Calculated properties

We ran r2SCAN on tetragonal Mn$_2$GaSi [P4/mmm] (remark: doubtful) and found that its unit cell volume (Z = 1) is 49.93 Å³ and its volume per atom is 12.48 Å³.